Simulation summary

formula	space group	functional	average distance from the Sb site to its first coordination shell [angstrom]
Sr3Mg2Sb4	C2/m	r2SCAN	2.880